Simulation summary

* SrLaTa2O3N3 (P1), p-type transport: r²SCAN + spin-orbit coupling 600 K Seebeck coefficient when doped to 1e+18 carriers per cubic centimeter 709 μV/K, 600 K Seebeck coefficient when doped to 1e+19 carriers per cubic centimeter 511 μV/K, 600 K Seebeck coefficient when doped to 1e+20 carriers per cubic centimeter 313 μV/K, 600 K Seebeck coefficient when doped to 1e+21 carriers per cubic centimeter 122 μV/K
* La2MgRh3Ga4 (P-4m2): r2SCAN width of the hyperbolic region 0.00 eV, avg. Im ε_inter for λ from 800 to 2500 nm 43
* intermetallic CaNi2Ga (R-3m): HSE06 calculated band gap 0.00 eV
* Cu2GeSeS2 (Imm2): r2SCAN Pugh ratio (K/G) 2.25, longitudinal sound velocity vL 4.98 km/s, transverse sound velocity 2.63 km/s, Debye-averaged speed of sound 2.94 km/s, θD 326 K, lower limit of lattice thermal conductivity 0.79 W/mK
* La4YAs5 (lanthanum yttrium arsenide) (I4/m): r²SCAN+rVV10 reflection dip wavelength λ_dip 500 nm, reflectivity at the bottom of the spectral dip 31 %
* Cr2GeC MAX phase (P63/mmc), (0001) surface plane, outermost layer half a plane of Ge, subsurface Cr: r2SCAN surface formation energy 1.98 J/m²
* SrAu2O4 (strontium gold oxide) (I41/a), C_{O}, in equilibrium with the phases into which the crystal would decompose: r²SCAN with HSE06 band edges E_f(q = 0, EF = E_VBM) 7.86 eV, E_f(q = -1, EF = E_VBM) 11.29 eV
* LaAl3Ge3 (lanthanum aluminum germanide) (R-3): r2SCAN principal component of the electric field gradient at the lanthanum site -1.08 ×10²¹ V/m², (Vxx − Vyy)/Vzz at the La site 0.00, magnitude of the La quadrupole coupling constant 5.40 MHz, highest nuclear quadrupole resonance frequency of lanthanum 1.16 MHz, principal component of the electric field gradient at the aluminum site 0.27 ×10²¹ V/m², (Vxx − Vyy)/Vzz at the Al site 0.76
* tetragonal Hf3Te2(001) on face-centered cubic Pd(100): r²SCAN+rVV10 work of separation (WoS) 1.74 J/m², d_min (film–substrate) 2.51 Å, work function difference (Hf3Te2 minus Pd) -1.07 eV
* AcSnF7 (actinium tin fluoride) (P21): r2SCAN energy above hull (E_hull) 0.0 meV per atom, cohesive energy Ec 4.98 eV per atom, volumetric mass density 4.97 g/cm³, E_form (SOC) -3.535 eV per atom
* Ca2PdGe3 (calcium palladium germanide) (P6/mmm): r2SCAN shear modulus of elasticity 42.1 GPa, elastic modulus 104 GPa, ν 0.24, volumetric mass density 5.12 g/cm³, bulk modulus under hydrostatic loading 60.7 GPa, universal anisotropy 0.79
* Cd6ZrO8 (Fm-3m): PBEsol longitudinal sound velocity vl (polycrystalline) 5.048 km/s, polycrystalline transverse sound velocity 2.459 km/s, Debye temperature (elastic) 342.9 K
* intermetallic BaAg (Pm-3m): r2SCAN Bader volume averaged over Ba sites 30.2 Å³, Bader volume averaged over Ag sites 37.8 Å³
* intermetallic V3Cr2Ni (P4/mmm): r2SCAN second-order elastic constant C11 264 GPa, second-order elastic constant C12 94.5 GPa, second-order elastic constant C13 86.7 GPa, second-order elastic constant C33 275 GPa, second-order elastic constant C44 55.0 GPa, second-order elastic constant C66 68.5 GPa
* Zr6RhGe2 (zirconium rhodium germanide) (P-62m): r2SCAN second-order elastic constant C11 192 GPa, second-order elastic constant C12 67.2 GPa, second-order elastic constant C13 114 GPa, second-order elastic constant C33 145 GPa, second-order elastic constant C44 68.0 GPa
* LiSbO3 (R-3): r2SCAN EST (electron) 0.01 eV, separation between the self-trapped electron level and the bottom of the conduction band 1.67 eV, self-trapping energy EST of an electron polaron on a metal or metalloid atom 0.01 eV